Computed values

Compound & Space group & System & Method & Remark & Elastic constant C44 [GPa] & Poisson's ratio (Hill average) & Longitudinal speed of sound in a polycrystal [km/s] & Transverse speed of sound in a polycrystal [km/s] & Elastic Debye temperature [K] & measured \\
\hline
wurtzite aluminium nitride & #186 & - & PET-OMAD-S (machine-learned potential) & - & 104.1 & 0.248 & 10.36 & 6.000 & 906.4 & C44 118 GPa (hexagonal, single crystal, 298 K), Poisson's ratio 0.238 (ceramic, hot pressed, 1% porosity), longitudinal speed of sound 10127 m/s (wurtzite), transverse speed of sound 6280 m/s (ceramic), Debye temperature 970 K (300 K) \\
A-lanthanum sesquioxide & - & under 8 GPa pressure & PET-OMAD-S (machine-learned potential) & doubtful: it relaxed to a cell whose proportions differ from the given one's by over 8% & 91.17 & 0.058 & 5.197 & 3.559 & 470.2 & La2O3 (P-3m1) at ambient pressure: Debye temperature 433 K \\